Simulation summary

Pd7Au2 (space group P-31m, #162) by r2SCAN → bulk modulus 177 GPa
Ca2CuAg (space group P21/m, #11) by r2SCAN → bulk modulus 39 GPa
CaMgP2O7 (space group P-1, #2) by r2SCAN → bulk modulus 78 GPa
BeSnPSb (space group Cc, #9) by r2SCAN → bulk modulus 64 GPa
CeFe3(BO3)4 (space group R32) by r2SCAN+U → bulk modulus 176 GPa
Zr2CH (space group P3m1, #156) by r2SCAN → bulk modulus 155 GPa
HfTiTe4 (space group P2/m) by r2SCAN+rVV10 → bulk modulus 29 GPa
Ti3Mo13 (space group Amm2) by r2SCAN+rVV10 → bulk modulus 244 GPa